Within r²SCAN, the dilute limit of Si doping in Pt<sub>2</sub>Sn<sub>3</sub> in P6<sub>3</sub>/mmc, hexagonal (remark: it replaces Sn) is found to have a heat of solution at saturation of 0.19 eV and a change of volume of -9.5 Å³ per solute atom.

Hf2ZnN in P63/mmc was studied in GGA-PBEsol, where its volume equals 15.3 Å³/atom.

Rb<sub>2</sub>Ag<sub>2</sub>BaCl<sub>6</sub> in C2/m, monoclinic was studied in r2SCAN+rVV10, where its field gradient Vzz (Ba) equals -8.41 ×10²¹ V/m², its field gradient's asymmetry (Ba) equals 0.46, its quadrupole coupling size (Ba) equals 48.0 MHz and its highest NQR line (Ba) equals 24.8 MHz.

Cu<sub>2</sub>CdSiSe<sub>3</sub>S in Cm, monoclinic was studied in r2SCAN shifted to the HSE06 gap, where its refractive index at 589 nm (at 8° from a) equals 2.89, its refractive index at 589 nm (along b) equals 2.94 and its refractive index at 589 nm (nearly perpendicular to the ab plane) equals 3.00.

Within r²SCAN, Ru<sub>2</sub>InP in Pmmn, orthorhombic is found to have a colour CIELAB (L*) of 71, a colour CIELAB (a*) of 1, a colour CIELAB (b*) of -4 and a colour CIELAB (C*) of 4.

Within r2SCAN+rVV10, P-3m1 Ta2C(0001) on P4/nmm NaMgAs(101), fit 4 (remark: this method failed a lab check: work of separation) is found to have a work of separation of 1.70 J/m².

Within vdW-DF-C09, FeAuF6 in R-3 (on the lattice of RuAuF6) is found to have a calculated band gap of 0.26 eV.

MgNi<sub>2</sub>O<sub>3</sub> in Immm, orthorhombic was studied in rigid-ion Morse (force field) (remark: not the ground state), where its volume equals 9.3 Å³/atom.